Simulation summary

HfPtAu (space group P4/nmm, #129) | r²SCAN (remark: metallic, and in good metals electrons carry most of the heat) | bulk/shear modulus ratio 2.60 | speed of sound (longitudinal) 3.99 km s⁻¹ | vt 2.01 km s⁻¹ | vm 2.26 km s⁻¹ | characteristic Debye temperature Θ 258 K | minimum lattice thermal conductivity 0.66 W/(m·K)